Computed values

formula; space group; method; remark; magnetic moment [μB per formula unit]
TeO2 (tellurium dioxide); #152; HSE06; -; 0.00
TiAg2Cl6; #162; r2SCAN+rVV10; -; 0.00
Mo4MnCoNiB7N7SeS7Cl6; #143; r2SCAN+rVV10; the magnetic order is undecided; 0.02
NiAlF5; Immm; PBEsol; other calculations of this phase find no net moment; 2.00
CaFe2TiO6; R3; PBE+U; -; 0.00
LiCrO2 (lithium chromium oxide); #36; r2SCAN+U; -; 0.00
cubic calcium ferrate(IV); -; HSE06; -; 4.0
Cr2USe6; C2/m; r2SCAN+rVV10; -; 6.09
Na2RaCoV2O8; P-3; r2SCAN+U; -; 3.00
Gd5Ba2Te7; #139; r2SCAN; -; 0.00
SrGa2S4 (strontium thiogallate); #70; HSEsol; -; 0.00
Cu2RuLa2; #63; r2SCAN; -; 0.00
FeMnB2; #38; HISS; -; 5.17
ZrMgTe3; #12; r2SCAN+rVV10; -; 0.00
LaY7; Fm-3m; r2SCAN; -; 0.00
NbCrAs2Cl2; #10; HSE06; -; 0.00